First-principles data

Within r²SCAN, K2Li2SeTe [P4mm] is found to have a unit cell volume of 163.0 Å³ and a number of formula units Z of 1.
C6H14N2O10 [P-1] was studied in r2SCAN+D3(BJ), where its cell volume equals 262.3 Å³ and its number of formula units Z equals 1.
Within GGA-PBEsol, CaPbTi2O6 [P4mm] is found to have a cell volume (Z = 1) of 120.6 Å³.
PrPdGa [Pnma] was studied in r²SCAN, where its unit cell volume (12 atoms) equals 254.8 Å³.
Within r²SCAN, TlPS3 [Immm] is found to have a unit cell volume of 509.8 Å³, a number of formula units Z of 4 and a volume per atom of 25.49 Å³.
Ti5Fe [Cmmm] was studied in HSE12s, where its unit cell volume equals 187.7 Å³, its number of formula units Z equals 2 and its volume per atom equals 15.64 Å³.
Within vdW-DF2, Ga3Al5As3Sb5 [R3m] is found to have a unit-cell volume (hexagonal axes) of 1428 Å³ and a number of atoms in the cell of 48.
RbNaCdSnS4 [I-4] was studied in HSE, where its volume of the conventional unit cell equals 449.0 Å³, its number of formula units Z equals 2 and its volume per atom equals 28.06 Å³.
Within r2SCAN+U, Li2Fe2NpO6 [C2/m] is found to have a cell volume V of 247.3 Å³ and a number of atoms in the cell of 22.
Within WC, LaPt [P63/mmc] is found to have a volume of the conventional unit cell (Z = 2) of 103.1 Å³.
Within BLYP, monoclinic CaSi2O5 is found to have a unit cell volume (32 atoms) of 338.6 Å³ and a volume per atom of 10.58 Å³.
Within r2SCAN+rVV10, Gd2PdAuSe5 [P1] is found to have a cell volume V (9 atoms) of 214.8 Å³ and a volume per atom of 23.87 Å³.